Computed values

Q: What does r2SCAN give for molybdenum digermanide (MoGe2) (space group Pnma, #62)?
A: The closest Ge–Ge contact distance is 2.53 Å and the closest Mo–Ge contact distance is 2.58 Å.

Task: estimate the r2SCAN result for Na4CuAgAs2 (space group C2/m).
Answer: electron effective mass me* at 8° from c 0.20 mₑ, effective mass of electrons at an angle of 8° to the normal of the (100) plane 0.51 mₑ and electron mass parallel to the b-axis 0.78 mₑ

Q: What does r2SCAN+rVV10 give for C4H7Al3FN2O12P3 (space group P-1, #2)?
A: The 45 component of the elastic stiffness tensor in Voigt notation is 0.6 GPa, the 46 component of the elastic stiffness tensor in Voigt notation is -0.2 GPa and the 56 component of the elastic stiffness tensor in Voigt notation is 1.6 GPa.

Q: What does PBEsol give for the calcium tantalum nitride Ca3TaN3 (space group Cmcm, #63) (remark: doubtful: two programs disagree under PBEsol)?
A: The ε∞ (isotropic average) is 10.43 and the n∞ (orientational average) is 3.229.

Task: estimate the r2SCAN result for MgAlO(AsO4) (space group C2/c, #15).
Answer: E_hull 54 meV atom⁻¹, cohesion energy 5.19 eV atom⁻¹ and volumetric mass density 3.82 g/cm^3

Task: estimate the r2SCAN+rVV10 result for the silver beryllium tin selenide Ag2BeSnSe4 (space group I-4, #82).
Answer: highest longitudinal piezoelectric stress constant 0.32 C/m², g33,max 90.2 mV m/N, hydrostatic piezoelectric strain constant 0.0 pC/N, maximum thickness-mode coupling k_t² for longitudinal bulk acoustic waves 1.1 % and largest transverse piezoelectric stress coefficient e31,f of a film clamped in plane 0.43 C/m²

Q: What does r2SCAN give for the calcium scandium zirconium arsenide Ca2ScZrAs4 (space group P2/m, #10)?
A: The magnitude of e²qQ/h at the Zr site is 5.21 MHz and the highest ν_NQR(Zr) is 1.39 MHz.

Task: estimate the r2SCAN+U result for Ni4SiO7 (space group P63, #173).
Answer: largest local moment 1.68 μB, μ0M 0.00 T and energy advantage of parallel spin alignment over the best alternative arrangement -8 meV per magnetic atom